DFT results

NiIr$_{5}$ in Cmmm, orthorhombic by r²SCAN -> unscreened Drude plasma energy 6.35 eV, minimum principal-axis bare plasma energy ħω_p,min 5.54 eV, plasmonic figure of merit −ε′/ε″ at 633 nm 0.66, solar energy absorption of an opaque layer 22 %, daylight transmission at 10 nm thickness 10 %, hyperbolic window width 0.00 eV
Pd$_{4}$PtCu$_{7}$ in P$\bar{3}$m1, trigonal by r²SCAN -> unscreened Drude plasma energy 6.49 eV, minimum principal-axis bare plasma energy ħω_p,min 5.37 eV, plasmonic figure of merit −ε′/ε″ at 633 nm 0.82, solar energy absorption of an opaque layer 28 %, daylight transmission at 10 nm thickness 28 %, hyperbolic window width 0.00 eV
YbAuAl in Pnma, orthorhombic by r²SCAN -> unscreened Drude plasma energy 3.18 eV, minimum principal-axis bare plasma energy ħω_p,min 2.70 eV, lowest plasmon energy 14.03 eV, plasmonic figure of merit −ε′/ε″ at 633 nm 0.30, solar energy absorption of an opaque layer 37 %, daylight transmission at 10 nm thickness 29 %
Ca$_{2}$Rh$_{3}$IrP$_{4}$ in P$\bar{4}$m2, tetragonal by r²SCAN -> unscreened Drude plasma energy 3.97 eV, minimum principal-axis bare plasma energy ħω_p,min 1.82 eV, lowest plasmon energy 19.41 eV, plasmonic figure of merit −ε′/ε″ at 633 nm 0.20, solar energy absorption of an opaque layer 44 %, daylight transmission at 10 nm thickness 35 %
BaAuAl$_{2}$ in R$\bar{3}$m, rhombohedral by r²SCAN -> unscreened Drude plasma energy 4.28 eV, minimum principal-axis bare plasma energy ħω_p,min 2.78 eV, lowest plasmon energy 10.75 eV, plasmonic figure of merit −ε′/ε″ at 633 nm 0.04, solar energy absorption of an opaque layer 51 %, daylight transmission at 10 nm thickness 49 %
Y$_{2}$FeAgC in P4/mmm, tetragonal by r²SCAN -> unscreened Drude plasma energy 2.85 eV, lowest plasmon energy 13.63 eV, solar energy absorption of an opaque layer 50 %, daylight transmission at 10 nm thickness 30 %, hyperbolic window width 0.00 eV, average interband ε₂ between 800 and 2500 nm 22
AgSbTe in C2/m, monoclinic by r2SCAN+rVV10 -> unscreened Drude plasma energy 2.20 eV, minimum principal-axis bare plasma energy ħω_p,min 1.41 eV, lowest plasmon energy 14.03 eV, solar energy absorption of an opaque layer 52 %, daylight transmission at 10 nm thickness 18 %, hyperbolic window width 0.00 eV
Sr$_{2}$Cu$_{2}$Al$_{3}$ in C2/m, monoclinic by r²SCAN -> unscreened Drude plasma energy 4.27 eV, minimum principal-axis bare plasma energy ħω_p,min 3.54 eV, lowest plasmon energy 11.85 eV, plasmonic figure of merit −ε′/ε″ at 633 nm 0.21, solar energy absorption of an opaque layer 42 %, daylight transmission at 10 nm thickness 28 %